At the r2SCAN+rVV10 level, melt-quenched amorphous (SiO2)0.864(B2O3)0.136 (remark: a learned potential made the glass) shows a mean Born charge (B) of 2.24 e, a mean Born charge (O) of -1.60 e and a mean Born charge (Si) of 3.23 e.

At the r2SCAN+rVV10 level, monoclinic C9H6F3NOS (space group P2_1) shows a nearest neighbours (H–O) of 1.00 Å, a nearest neighbours (C–H) of 1.08 Å, a nearest neighbours (C–N) of 1.30 Å, a nearest neighbours (C–F) of 1.34 Å, a nearest neighbours (C–C) of 1.39 Å and a nearest neighbours (C–S) of 1.73 Å.

At the r²SCAN level, hexagonal HfAuAl (space group P-62m) shows a reflectance (450 nm) of 53 %, a reflectance (550 nm) of 51 %, a reflectance (633 nm) of 52 % and a reflectance (650 nm) of 52 %.

According to HSE06, rhombohedral ordered Mg0.4Zn0.6O (space group R3m) has a computed smallest direct gap of 3.074 eV. When Mg0.4Zn0.6O (alloy, wurtzite, P63mc) is measured, the optical gap is 4.35 eV (film, 298 K, approximate, excitonic absorption edge, barrier layers, optical transmittance).

At the r²SCAN level, LiRuF5 (space group C2/c) shows an electron density of states mass of 28 m_e, an effective density of conduction states at 300 K of 3.8e+21 per cm³, a distance to the next conduction band of its spin of 0.25 eV, a hole mass of 8.7 m_e, a hole density of states mass of 18 m_e and an effective density of valence states at 300 K of 1.9e+21 per cm³.

At the PET-OMAD-S (machine-learned potential) level, tetragonal Cu2IrHg (space group P4/mmm) shows a lowest optical phonon at the zone centre (negative if imaginary) of 94.23 cm⁻¹.

At the HSE06 with spin–orbit coupling level, Au3NbTe2Se2 (space group Cmm2) shows a undoped Seebeck coefficient (a, 900 K) of 634 μV/K, a undoped Seebeck coefficient (b, 900 K) of 659 μV/K and a undoped Seebeck coefficient (c, 900 K) of 486 μV/K.

At the HSE06 level, monoclinic BaSr2F7 (space group C2/m) shows a sizes of the largest moments within atomic spheres (F) of 0.62 μB.

According to revTPSS, TlCr5Se8 (space group C2/m) has an energy of formation of -0.59 eV/atom.

At the r2SCAN+rVV10 level, amorphous Hf92Ge8 oxide (remark: a learned potential made the glass) shows an electronic dielectric constant of 4.29 and a static dielectric constant of 19.0.

According to r²SCAN, tetragonal CaTiPd2 (space group P4/mmm) has a states at the Fermi level per eV per atom of its element (Ca 3d) of 0.43, a states at the Fermi level per eV per atom of its element (Ti 3d) of 1.42 and a states at the Fermi level per eV per atom of its element (Pd 4d) of 0.19.

According to r2SCAN with HSE06 band edges, a missing F atom (VF) in cubic ordered Ba0.25Sr0.75F2 (space group Pm-3m) has a unpaired electrons (charge +1) of 0.00, a unpaired electrons (charge 0) of 1 and a unpaired electrons (charge -1) of 0.00.